Computed values

When Ba2V2Se5 (C2/m) is calculated with r²SCAN, the unit cell volume is 522.4 Å³ and the number of atoms in the cell is 18.
When Be$_4$GeSi$_3$N$_8$ (P1) is calculated with r²SCAN, the conventional cell volume is 136.6 Å³ and the number of formula units Z is 1.
When Pr$_2$Mn$_3$Cu$_9$Sb$_7$ (praseodymium manganese copper antimonide) (P$\bar{6}$) is calculated with r²SCAN, the volume of the unit cell is 399.4 Å³ and the number of atoms in the cell is 21.
When Zr$_2$TaGe$_6$ (zirconium tantalum germanide) (C222) is calculated with HSE06, the cell volume (18 atoms) is 309.1 Å³.